1. Mo₂Se₅ (R3̄m): r2SCAN+rVV10 conventional cell volume (hexagonal axes, Z = 3) 456.1 Å³
2. AlFeHfIr (F4̄3m): revTPSS cell volume 228.8 Å³, number of atoms in the cell 16
3. Cl₆CoTh (Pnna): HSE06+D3 cell volume 941.4 Å³, number of formula units Z 4
4. Ir₂La₃Pt₂Si₄ (Immm): DFT (r2SCAN) volume of the conventional unit cell (22 atoms) 437.6 Å³
5. N₂S₂Sb (C2/m): r2SCAN+D3(BJ) unit cell volume (Z = 2) 228.1 Å³
6. Sc2GaN3 (Immm): PET-OMAD-S (machine-learned potential) unit cell volume 127.5 Å³, number of atoms in the cell 12
7. CoGe (F-43m): DFT (LDA) unit-cell volume (8 atoms) 135.2 Å³
8. HfTe₆TiV (P3m1): r2SCAN+rVV10 unit cell volume 251.6 Å³, number of atoms in the cell 9, volume per atom 27.96 Å³
9. KInO2 (P63/mmc): DFT (LDA) unit cell volume 111.4 Å³, number of atoms in the cell 8
10. AlBGa₂N₄ (Pmm2): rVV10 cell volume V (Z = 1) 103.1 Å³, volume per atom 12.88 Å³
11. CaF₄Mn (P2₁/c): DFT-PBEsol unit cell volume 303.4 Å³, number of atoms in the cell 24, volume per atom 12.64 Å³
12. BaCuAg (Pmma): DFT (r2SCAN) unit cell volume 163.6 Å³, number of formula units Z 2
13. F₄PbSr (P4/mmm): DFT-PBEsol volume of the conventional unit cell 98.94 Å³, number of formula units Z 1
14. Al₃Co₃Si (R3̄m): DFT (r2SCAN) unit cell volume (hexagonal axes) 260.4 Å³, number of formula units Z 3
15. Al₃Fe₂Pt (P4/mmm): DFT-PBEsol conventional cell volume 73.80 Å³, number of atoms in the cell 6
16. CoO (R3m): PET-OMat-S (machine-learned potential) volume of the conventional unit cell (hexagonal axes, 6 atoms) 73.56 Å³
17. Ag4Zn2In (P1): DFT (r2SCAN) unit cell volume 239.4 Å³, number of formula units Z 2
18. Ti3Al7 (C2/m): DFT (r2SCAN) unit cell volume 313.4 Å³, number of atoms in the cell 20
19. SnGe3Se4 (Pm): rev-vdW-DF2 conventional cell volume (8 atoms) 196.2 Å³
20. Ca₂NiRh₃ (R3̄m): hybrid DFT (HSE06) unit cell volume (hexagonal axes, Z = 3) 304.1 Å³
21. MgPb₃Se₆Sn₂ (P3m1): vdW-DF2 unit cell volume (Z = 1) 365.9 Å³
22. CrF₆Zn (R3̄): hybrid DFT (HSE06) conventional cell volume (hexagonal axes, 24 atoms) 308.8 Å³, volume per atom 12.86 Å³
23. CaNbSn₅Th₂ (Cmcm): DFT (r2SCAN) volume of the unit cell 963.0 Å³, number of formula units Z 4, volume per atom 26.75 Å³
24. Al₂Ca₆GaLa₃N₃ (C2/m): PET-MAD-S 1.6 (machine-learned potential) unit cell volume (30 atoms) 725.2 Å³, volume per atom 24.17 Å³
25. MoO₆Re (P4/nmm): DFT-PBEsol unit cell volume 216.0 Å³, number of formula units Z 2, volume per atom 13.50 Å³
26. Al₃As₇Ga₂Sb₂ (R3m): GFN1-xTB (tight binding) volume of the unit cell (hexagonal axes) 1019 Å³, number of atoms in the cell 42, volume per atom 24.26 Å³
27. Al₅As₆Ga₂InP₂ (Pm): PET-OMat-S (machine-learned potential) unit cell volume 376.4 Å³, number of formula units Z 1
28. CsHO (Cmc2₁): DFT-PBEsol conventional cell volume 209.8 Å³, number of formula units Z 4, volume per atom 17.48 Å³
29. BaHf₃O₉Sr₂ (P4/mmm): AM05 unit-cell volume (15 atoms) 210.0 Å³, volume per atom 14.00 Å³
30. Al₂O₆PbTi (C2/c): DFT-PBEsol cell volume 534.8 Å³, number of formula units Z 4
31. Fe₂Rh (Cmmm): DFT (r2SCAN) volume of the unit cell 154.3 Å³, number of formula units Z 4, volume per atom 12.86 Å³
32. AlGaIn₂N₄ (P4̄2m): GFN1-xTB (tight binding) cell volume V 117.4 Å³, number of formula units Z 1, volume per atom 14.68 Å³